Calculated properties

Ni6BAs2 (P-62m) by r2SCAN meta-GGA -> Ni 3d electron count per atom (filled states) 8.8, nickel 3d band centre (filled states only, Fermi level at zero) -2.42 eV, B 2p electron count per atom (filled states) 2.8, boron 2p band centre (filled states only, Fermi level at zero) -4.86 eV, As 4s electron count per atom (filled states) 1.6, arsenic 4s band centre (filled states only, Fermi level at zero) -12.91 eV
AgSb2Zr6 (#189) by r2SCAN meta-GGA -> Sb 5p electron count per atom (filled states) 3.6, antimony 5p band centre (filled states only, Fermi level at zero) -3.59 eV